VCo3S4 in P-43m by r²SCAN => cell volume 132.6 Å³, number of atoms in the cell 8
ZnCsP in P63/mmc, hexagonal by HSE => cell volume 172.3 Å³, number of atoms in the cell 6